First-principles data

SrAlSi5O2N7 (P1) by r2SCAN meta-GGA (remark: without LO-TO splitting) → top zone-centre optical mode 1137 cm^-1